Within PBEsol, Pb₂MgSnS₄ (space group P2/m, #10) is found to have a unit cell volume (Z = 1) of 185.2 Å³ and a volume per atom of 23.15 Å³.
Within vdW-DF2, NbSn₂PtS₈ (space group P2/m, #10) is found to have a unit cell volume (12 atoms) of 290.2 Å³ and a volume per atom of 24.18 Å³.
Within r2SCAN+rVV10, Nb3B4 (space group Immm) is found to have a unit cell volume (14 atoms) of 145.8 Å³.
B2NAs (space group P3m1) was studied in PBE, where its unit cell volume (Z = 1) equals 39.65 Å³ and its volume per atom equals 9.913 Å³.